monoclinic Cu₃Nb(PO₄)₄ (Pm) was studied in r2SCAN, where its electrons per atom (filled shells, O 2p) equals 5.0 and its band centre from the Fermi level (filled shells, O 2p) equals -4.28 eV.

Within r2SCAN, hexagonal BiPO4 (P3121) (remark: signs depend on the cell's orientation) is found to have a second-harmonic coefficient (d11) of 0.95 pm/V.

Mn on the Fe site in monoclinic CaFeSbO₅ (C2/c) (1 in 4) was studied in optB88-vdW, where its net spin moment of the cell equals 1 μB and its largest spin moment on one atom equals 3.850 μB.

The (0001) surface of Sc2N (R-3m) was studied in r2SCAN+rVV10, where its surface energy equals 1.63 J/m².